DFT results

CaPtAl (P-62m, hexagonal) was studied in DFT (r2SCAN), where its DOS within ~0.2 eV of E_F equals 0.409 states/eV per atom.